crystal & space group & case & theory & remark & result \\
\hline
SrTeO4 & Pbcn & free holes & HSE06 + spin-orbit coupling & - & thermoelectric power at 900 K and a carrier density of 1e+18 cm⁻³ 838 uV/K; thermoelectric power at 900 K and a carrier density of 1e+19 cm⁻³ 640 uV/K; thermoelectric power at 900 K and a carrier density of 1e+20 cm⁻³ 442 uV/K; thermoelectric power at 900 K and a carrier density of 1e+21 cm⁻³ 243 uV/K \\
CuBe2GaSe4 & I-42m & electron transport & r2SCAN + spin-orbit coupling & - & thermoelectric power at 900 K and a carrier density of 1e+18 cm⁻³ -645 uV/K; thermoelectric power at 900 K and a carrier density of 1e+19 cm⁻³ -448 uV/K; thermoelectric power at 900 K and a carrier density of 1e+20 cm⁻³ -261 uV/K; thermoelectric power at 900 K and a carrier density of 1e+21 cm⁻³ -117 uV/K \\
Li8TaNb7O24 & R3 & free holes & r2SCAN + spin-orbit coupling & - & thermoelectric power at 900 K and a carrier density of 1e+18 cm⁻³ 919 uV/K; thermoelectric power at 900 K and a carrier density of 1e+19 cm⁻³ 721 uV/K; thermoelectric power at 900 K and a carrier density of 1e+20 cm⁻³ 523 uV/K; thermoelectric power at 900 K and a carrier density of 1e+21 cm⁻³ 327 uV/K \\
Mg2CdSe3 & Cc & free holes & HSE06 + spin-orbit coupling & - & thermoelectric power at 900 K and a carrier density of 1e+18 cm⁻³ 724 uV/K; thermoelectric power at 900 K and a carrier density of 1e+19 cm⁻³ 525 uV/K; thermoelectric power at 900 K and a carrier density of 1e+20 cm⁻³ 329 uV/K; thermoelectric power at 900 K and a carrier density of 1e+21 cm⁻³ 148 uV/K \\
Ca(BF4)2 & C2/m & electrons & HSE06 + spin-orbit coupling & - & thermoelectric power at 900 K and a carrier density of 1e+18 cm⁻³ -590 uV/K; thermoelectric power at 900 K and a carrier density of 1e+19 cm⁻³ -393 uV/K; thermoelectric power at 900 K and a carrier density of 1e+20 cm⁻³ -203 uV/K; thermoelectric power at 900 K and a carrier density of 1e+21 cm⁻³ -63 uV/K \\
ErAgS2 & I4_1md & electron transport & r2SCAN + spin-orbit coupling & - & thermoelectric power at 900 K and a carrier density of 1e+18 cm⁻³ -506 uV/K; thermoelectric power at 900 K and a carrier density of 1e+19 cm⁻³ -315 uV/K; thermoelectric power at 900 K and a carrier density of 1e+20 cm⁻³ -167 uV/K; thermoelectric power at 900 K and a carrier density of 1e+21 cm⁻³ -129 uV/K \\
LiSr2Si3 & Fddd & holes & HSE06 + spin-orbit coupling & - & thermoelectric power at 900 K and a carrier density of 1e+18 cm⁻³ -30 uV/K; thermoelectric power at 900 K and a carrier density of 1e+19 cm⁻³ -27 uV/K; thermoelectric power at 900 K and a carrier density of 1e+20 cm⁻³ 9 uV/K; thermoelectric power at 900 K and a carrier density of 1e+21 cm⁻³ 68 uV/K \\
chalcopyrite MgSiP2 & - & electron transport & HSE06 + spin-orbit coupling & - & thermoelectric power at 900 K and a carrier density of 1e+18 cm⁻³ -513 uV/K; thermoelectric power at 900 K and a carrier density of 1e+19 cm⁻³ -318 uV/K; thermoelectric power at 900 K and a carrier density of 1e+20 cm⁻³ -155 uV/K \\
Cu2ZnGeTe2S2 & C2 & free holes & HSE06 + spin-orbit coupling & - & thermoelectric power at 900 K and a carrier density of 1e+18 cm⁻³ 556 uV/K; thermoelectric power at 900 K and a carrier density of 1e+19 cm⁻³ 488 uV/K; thermoelectric power at 900 K and a carrier density of 1e+20 cm⁻³ 299 uV/K; thermoelectric power at 900 K and a carrier density of 1e+21 cm⁻³ 143 uV/K \\
BaMo3O10 & P2_1/c & electron transport & HSE06 + spin-orbit coupling & - & thermoelectric power at 900 K and a carrier density of 1e+18 cm⁻³ -723 uV/K; thermoelectric power at 900 K and a carrier density of 1e+19 cm⁻³ -524 uV/K; thermoelectric power at 900 K and a carrier density of 1e+20 cm⁻³ -326 uV/K; thermoelectric power at 900 K and a carrier density of 1e+21 cm⁻³ -121 uV/K \\
ScInS2 & R-3m & electrons & r2SCAN + spin-orbit coupling & The undoped crystal's own electrons and holes change the coefficient by 10 μV/K or more up to 10¹⁸ per cm³ at 600 K and up to 10¹⁹ at 900 K, and the second set's often at heavier doping and lower temperature too. Those values, of which some even have their sign reversed, hang on the gap, and on giving electrons and holes the same relaxation time. r2SCAN usually makes a gap too narrow. HSE06 gives these bands a gap of 0.82 eV & thermoelectric power at 900 K and a carrier density of 1e+18 cm⁻³ 60 uV/K; thermoelectric power at 900 K and a carrier density of 1e+19 cm⁻³ -401 uV/K; thermoelectric power at 900 K and a carrier density of 1e+20 cm⁻³ -335 uV/K; thermoelectric power at 900 K and a carrier density of 1e+21 cm⁻³ -158 uV/K \\
Ge7Si9 & P1 & electron transport & r2SCAN + spin-orbit coupling & The undoped crystal's own electrons and holes change the coefficient by 10 μV/K or more up to 10¹⁸ per cm³ at 600 K and up to 10¹⁹ at 900 K, and the second set's often at heavier doping and lower temperature too. Those values hang on the gap, and on giving electrons and holes the same relaxation time. r2SCAN usually makes a gap too narrow. HSE06 gives these bands a gap of 1.00 eV & thermoelectric power at 900 K and a carrier density of 1e+18 cm⁻³ -130 uV/K; thermoelectric power at 900 K and a carrier density of 1e+19 cm⁻³ -429 uV/K; thermoelectric power at 900 K and a carrier density of 1e+20 cm⁻³ -267 uV/K; thermoelectric power at 900 K and a carrier density of 1e+21 cm⁻³ -106 uV/K \\